Calculated properties

Task: estimate the r2SCAN+SOC result for electrons in AlMgS7Y3 (P6_3).
Answer: thermoelectric power (TEP) at 900 K with doping of 1e+18 per cubic centimetre -745 uV/K, thermoelectric power (TEP) at 900 K with doping of 1e+19 per cubic centimetre -547 uV/K, thermoelectric power (TEP) at 900 K with doping of 1e+20 per cubic centimetre -349 uV/K and thermoelectric power (TEP) at 900 K with doping of 1e+21 per cubic centimetre -152 uV/K

Q: What does DFT (r2SCAN) give for CeNdS3 (Pnma)?
A: The average net Bader charge per Ce atom is 1.89 e, the average net Bader charge per Nd atom is 1.95 e and the average net Bader charge per S atom is -1.28 e.

Task: estimate the r2SCAN+SOC result for La2Nb3O8S2 (Pnnm).
Answer: valence-band spin-splitting energy 0.00 meV, valence-band spin-splitting constant 0.00 eV Å, spin-orbit-induced spin splitting in the conduction band 0.00 meV and SOC-induced spin-splitting parameter α (conduction band) 0.00 eV Å

Task: estimate the r2SCAN with HSE06 band edges result for a vacancy on the In sublattice (V(In)) in Ba8In8O19 (Cm) (site 2a: 0.75 0 0.33) (remark: further charges may be stable).
Answer: transition level ε(−/0) measured from the VBM 0.94 eV, transition level ε(−/0) measured down from the CBM 1.57 eV, transition level ε(2−/−) measured from the VBM 1.68 eV, transition level ε(2−/−) measured down from the CBM 0.83 eV, transition level ε(3−/2−) measured from the VBM 2.05 eV and transition level ε(3−/2−) measured down from the CBM 0.46 eV